Computed values

- C11H19NO6 (space group P-1): r²SCAN+rVV10 occupation n_2p per C atom 2.7, VBM-referenced center of mass of the occupied C 2p partial DOS -4.41 eV, occupation n_1s per H atom 0.6, VBM-referenced center of mass of the occupied H 1s partial DOS -5.00 eV, occupation n_2p per O atom 4.7, VBM-referenced center of mass of the occupied O 2p partial DOS -3.21 eV
- lanthanum fluoride sulfide (LaSF) (space group P-6m2, No. 187): DFT-HSE06 computed direct gap E_g,dir 2.502 eV [lab value: LaSF (tetragonal, PbFCl type, P4/nmm): optical gap 3.0 eV (diffuse reflectance)]